First-principles data

* amorphous O66.67Te33.33, titanium on the tellurium site: HSE06 (remark: this method failed its lab check; a learned potential made the glass) site-to-site spread (1σ) of the (0/-1) transition level above the valence band maximum 0.17 eV, site-to-site spread (1σ) of the (-1/-2) transition level above the valence band maximum 0.32 eV
* amorphous O66.67Si33.33, tellurium on the silicon site: HSE06 (remark: this method failed its lab check; a learned potential made the glass; HSE06 spreads holes too much in silica) site-to-site spread (1σ) of the (+2/+1) transition level above the valence band maximum 0.35 eV, site-to-site spread (1σ) of the (+1/0) transition level above the valence band maximum 0.27 eV, site-to-site spread (1σ) of the (0/-1) transition level above the valence band maximum 0.40 eV
* amorphous La40O60, selenium on the oxygen site: HSE06 (remark: this method failed its lab check; a learned potential made the glass; the carrier often lies away from the defect) site-to-site spread (1σ) of the (0/-1) transition level above the valence band maximum 0.01 eV
* amorphous InGaZnO<sub>4</sub>, chromium substituting for indium: HSE06 (remark: this method failed its lab check; a learned potential made the glass) site-to-site spread (1σ) of the (+3/+2) transition level above the valence band maximum 0.42 eV, site-to-site spread (1σ) of the (+2/+1) transition level above the valence band maximum 0.49 eV, site-to-site spread (1σ) of the (+1/0) transition level above the valence band maximum 0.69 eV, site-to-site spread (1σ) of the (+3/+1) transition level above the valence band maximum 0.30 eV